HSEsol run on Bi1 Ga3 In3 P5 (Cm) finished: conventional cell volume (Z = 2) = 576.6 Å³
N12 run on S2 Se1 Te1 Zn4 (Cm) finished: conventional cell volume = 354.6 Å³, number of atoms in the cell = 16
PET-OMAD-S (machine-learned potential) run on Au2 Ba5 Rh1 (Pbam) finished: conventional cell volume (Z = 2) = 561.2 Å³
mBEEF run on Mo1 V2 W1 (Pmmm) finished: conventional cell volume = 57.14 Å³, number of formula units Z = 1, volume per atom = 14.28 Å³
r2SCAN run on CaCdSn3O8 (Cm) finished: conventional cell volume (Z = 2) = 355.9 Å³
PBE run on I4 K1 Li3 (Pm-3m) finished: conventional cell volume = 266.5 Å³, number of formula units Z = 1
r²SCAN+U run on CoSb2O6 (P-31m) finished: conventional cell volume (Z = 1) = 104.7 Å³, volume per atom = 11.63 Å³
r2SCAN run on chalcopyrite AgAlTe2 finished: conventional cell volume = 490.9 Å³, number of atoms in the cell = 16, volume per atom = 30.68 Å³
r²SCAN+rVV10 run on Cu (Fm-3m) finished: conventional cell volume = 45.40 Å³, number of atoms in the cell = 4
PBEsol+D3(BJ) run on As1 B1 In1 Sb1 (R3m) finished: conventional cell volume (hexagonal axes) = 264.4 Å³, number of formula units Z = 3
r2SCAN run on Gd3Rb2TlS6 (C2/m) finished: conventional cell volume (24 atoms) = 662.7 Å³, volume per atom = 27.61 Å³
MS0 run on Al4 In1 Rh1 Sc1 (P4/mmm) finished: conventional cell volume = 124.7 Å³, number of formula units Z = 1